Simulation summary

La3Pd2NiSn3 (P-62m) by r2SCAN+rVV10 => cell volume 207.6 Å³, number of formula units Z 1
Ni9AuSn2 (P4/mmm) by DFT (r2SCAN) (remark: doubtful) => cell volume (12 atoms) 149.8 Å³